Simulation summary

| Formula | Method | Total spin moment per formula unit [μB] |
|---|---|---|
| ullmannite (NiSbS) | r2SCAN meta-GGA | 0.00 |